crystal, space group, functional, superconducting transition temperature from isotropic Eliashberg theory [K]
Zr2O3, P-4m2, isotropic Eliashberg theory in r2SCAN, 0.2